DFT results

Ru2Pt3 (R-3m), (0001) surface; DFT (r2SCAN); adsorption energy of H by r2SCAN -0.50 eV; adsorption energy of S by r2SCAN -1.564 eV; adsorption energy of H less that of S by r2SCAN 1.07 eV
nickeline (nickel monoarsenide), (10-10) surface, slab: large; DFT (r2SCAN); adsorption energy of H by r2SCAN 0.00 eV; adsorption energy of CH3 by r2SCAN 0.82 eV; adsorption energy of H less that of CH3 by r2SCAN -0.82 eV
tetragonal Cu3Ag4(001) slab (I4/mmm, #139); DFT (r2SCAN); adsorption energy of H by r2SCAN 0.23 eV; adsorption energy of OOH by r2SCAN 3.666 eV; adsorption energy of H less that of OOH by r2SCAN -3.43 eV
ScZr4N5 (I4/m); DFT (r2SCAN); adsorption energy of H by r2SCAN -0.275 eV